Calculated properties

optB88-vdW gives NiCoTa (space group No. 63) a cell volume of 156.1 Å³, a number of formula units Z of 4 and a volume per atom of 13.00 Å³.
HSEsol predicts that HgMg3S2Te2 (space group P3m1) has a cell volume of 221.6 Å³ and a number of formula units Z of 1.
r2SCAN+D3(BJ)-ATM+SOC predicts that AuBSe2 (space group No. 122) has a cell volume (16 atoms) of 299.5 Å³ and a volume per atom of 18.72 Å³.
PBEsol gives magnesium tungsten oxide (space group No. 63) a cell volume of 318.1 Å³, a number of formula units Z of 4 and a volume per atom of 13.25 Å³.
r2SCAN gives Y4SiS3 (space group I4/mmm) a cell volume (16 atoms) of 354.7 Å³ and a volume per atom of 22.17 Å³.
r2SCAN gives SrAlRuO6 (space group P312) a cell volume (9 atoms) of 116.8 Å³.
PET-OMat-S (machine-learned potential) gives LiPOS (space group No. 156) a cell volume (4 atoms) of 53.22 Å³.
PBEsol predicts that Nb3Mo (space group Fm-3m) has a cell volume of 269.3 Å³ and a number of atoms in the cell of 16.
PBEsol predicts that LaLiSb2 (space group No. 129) has a cell volume (8 atoms) of 204.8 Å³.
r2SCAN+D4+SOC gives Te2SbAsI2 (space group No. 6) a cell volume of 213.7 Å³ and a number of formula units Z of 1.
r2SCAN predicts that Ti3Sc (space group No. 63) has a cell volume of 300.6 Å³ and a number of formula units Z of 4.
PBE+U predicts that CrNa2O3 (space group No. 70) has a cell volume of 1044 Å³ and a number of formula units Z of 16.